| Formula | Symmetry | Method | Result |
|---|---|---|---|
| Ni4YbB | P6/mmm | DFT-r2SCAN | unit cell volume (12 atoms) 144.1 Å³ |
| alpha-PtO2 | P-3m1 | r2SCAN+D3(BJ) | unit cell volume 34.50 Å³; number of formula units Z 1; volume per atom 11.50 Å³ |
| α-Cr2BaO7 | - | r2SCAN+U | unit cell volume 2566 Å³; number of atoms in the cell 160 |
| Zn2MgSe3 | Cmc21 | HSEsol | unit cell volume 564.2 Å³; number of formula units Z 4 |